Calculated properties

Crystal & Symmetry & Functional & Result \\
\hline
Al$_{2}$Ti$_{3}$La$_{3}$C$_{2}$ & P4mm & PET-OMat-S (machine-learned potential) & unit cell volume (10 atoms) 205.2 Å³ \\
Ga$_{3}$Rh & P4$_{2}$/mnm & PBE & unit cell volume (16 atoms) 286.7 Å³; volume per atom 17.92 Å³ \\